Calculated properties

* scheelite-type lutetium phosphate: DFT-HSE06 unit cell volume 251.2 Å³, number of atoms in the cell 24, volume per atom 10.47 Å³
* Ni3Pd5 (space group P4/mmm): DFT-r2SCAN unit cell volume (Z = 1) 107.7 Å³, volume per atom 13.46 Å³
* tetragonal TiRu3RhAl3 (space group P4mm): DFT-r2SCAN unit cell volume (Z = 1) 108.7 Å³, volume per atom 13.59 Å³
* Pb2GeSiO8 (space group Cmm2): MACE-MPA-0 (machine-learned potential) unit cell volume 277.9 Å³, number of atoms in the cell 24
* monoclinic Li2Fe4O7 (space group C2): r2SCAN+U unit cell volume 318.8 Å³, number of atoms in the cell 26
* monoclinic ordered SrBr0.75Cl1.25 (space group Pm): DFT-r2SCAN unit cell volume 386.6 Å³, number of atoms in the cell 12
* monoclinic Hf2Zr3BN4 (space group C2/m): DFT-r2SCAN unit cell volume 246.2 Å³, number of formula units Z 2, volume per atom 12.31 Å³
* tetragonal Mn4Co3Ni (space group P4/mmm): MEAM (force field) unit cell volume (Z = 1) 91.47 Å³
* orthorhombic HgPbSn4TeSSe4 (space group Cmmm): PET-MAD-S 1.6 (machine-learned potential) unit cell volume 662.2 Å³, number of atoms in the cell 24
* Sc2Y2GaN5 (space group R-3m): PBEsol0 unit cell volume (hexagonal axes, Z = 3) 357.3 Å³
* trigonal praseodymium(III) oxide (space group P-3m1): DFT-PBEsol unit cell volume 72.50 Å³, number of formula units Z 1, volume per atom 14.50 Å³
* CoNi2Ga3 (space group P4/mmm): r2SCAN+rVV10 unit cell volume (6 atoms) 70.03 Å³
* Sn3SiGe4 (space group Fmm2): SevenNet-l3i5 (machine-learned potential) unit cell volume 869.2 Å³, number of atoms in the cell 32
* triclinic (XeF2)(N2O4) (space group P-1): rev-vdW-DF2 unit cell volume 147.2 Å³, number of formula units Z 1
* orthorhombic Hg2NaAlAs2 (space group Ibam): PBE+D3 unit cell volume 584.3 Å³, number of formula units Z 4
* rhombohedral MgAl2HfO6 (space group R32): DFT-PBEsol unit cell volume (hexagonal axes) 280.3 Å³, number of formula units Z 3
* PtPdCo2 (space group Cmmm): DFT-r2SCAN unit cell volume (8 atoms) 105.9 Å³
* tetragonal CsMgP (space group P4/nmm): DFT-r2SCAN unit cell volume 175.6 Å³, number of formula units Z 2
* tetragonal Fr2AsOF5 (space group I4mm): DFT-HSE06 unit cell volume (Z = 2) 408.1 Å³, volume per atom 22.67 Å³
* orthorhombic Sr3Ag4In4 (space group Immm): DFT-r2SCAN unit cell volume 580.1 Å³, number of atoms in the cell 22
* rhombohedral TiTaZnC (space group R3m): DFT-r2SCAN unit cell volume (hexagonal axes, Z = 3) 168.0 Å³
* YbPtP (space group P-6m2): DFT-r2SCAN unit cell volume 57.27 Å³, number of atoms in the cell 3
* tetragonal PGaO2S (space group P4mm): r2SCAN+D3(BJ) unit cell volume (Z = 1) 67.07 Å³
* CaBi2O4 (space group C2/m): CHGNet 0.3.0 (machine-learned potential) unit cell volume (14 atoms) 247.0 Å³